DFT results

| Crystal | Space group | Functional | Result |
|---|---|---|---|
| V7WMo4Pd4 | I4mm | PBEsol | cell volume 452.3 Å³; number of formula units Z 2 |
| Rh6CoNiAl8 | I4/mmm | r2SCAN | unit cell volume 409.5 Å³; number of atoms in the cell 32 |
| Al3B3N5Sb | Cm | rev-vdW-DF2 | unit-cell volume 357.0 Å³; number of atoms in the cell 24 |
| AgAu3Al4 | I4mm | r2SCAN | unit cell volume 266.1 Å³; number of atoms in the cell 16 |
| CaPbLu2O5 | P21/m | r2SCAN | cell volume 261.9 Å³; number of atoms in the cell 18; volume per atom 14.55 Å³ |
| Zr3TiAg4In4 | P-43m | PET-MAD-S 1.6 (machine-learned potential) | cell volume 268.9 Å³; number of atoms in the cell 12 |
| YRu2Sb | Fm-3m | r2SCAN | conventional cell volume 280.2 Å³; number of atoms in the cell 16; volume per atom 17.51 Å³ |
| ordered ZnS0.75Te0.25 | Cm | SevenNet-0 (machine-learned potential) | conventional cell volume (16 atoms) 359.5 Å³ |
| ordered Zr0.25Ti0.75O2 | P-4m2 | PET-OMAD-S (machine-learned potential) | unit cell volume (12 atoms) 144.1 Å³ |
| ordered Al0.5In0.5N | P3m1 | PBEsol | conventional cell volume 51.61 Å³; number of atoms in the cell 4 |
| MgY2ZnCd3 | Cm | r2SCAN | cell volume (14 atoms) 323.9 Å³; volume per atom 23.14 Å³ |
| HfGe3O8 | C2/m | CHGNet 0.3.0 (machine-learned potential) | unit-cell volume 251.3 Å³; number of formula units Z 2; volume per atom 10.47 Å³ |
| ordered Hf0.5Zr0.5O2 | P4/mmm | r2SCAN | conventional cell volume (6 atoms) 64.88 Å³ |
| NdIrP | I41md | TM | cell volume (Z = 4) 231.1 Å³ |
| fluorite-type LuH2 | Fm-3m | vdW-DF-cx | volume of the unit cell 122.7 Å³; number of atoms in the cell 12 |
| zinc-blende BP | - | PBE | unit cell volume 94.24 Å³; number of formula units Z 4; volume per atom 11.78 Å³ |
| BaMnF4 | Cmc21 | r2SCAN+D4 | volume of the conventional unit cell 384.2 Å³; number of atoms in the cell 24 |
| hexagonal K3Sb | - | PET-OMAD-S (machine-learned potential) | conventional cell volume (Z = 2) 333.3 Å³ |
| HfSnO4 | P-4m2 | revPBE | unit cell volume (Z = 1) 72.23 Å³ |
| Ba4Ga4SnSe12 | P-421c | BEEF-vdW | volume of the unit cell (42 atoms) 1297 Å³; volume per atom 30.88 Å³ |
| W2SiGe | Pmm2 | r2SCAN | unit cell volume 61.15 Å³; number of formula units Z 1 |
| SbAlO3 | Cm | PBEsol | conventional cell volume (10 atoms) 117.1 Å³ |
| TiMo2Ir | F-43m | r2SCAN | conventional cell volume 242.7 Å³; number of formula units Z 4 |
| monoclinic Li2ZrO3 | C2/c | MACE-MPA-0 (machine-learned potential) | volume of the conventional unit cell 251.5 Å³; number of formula units Z 4 |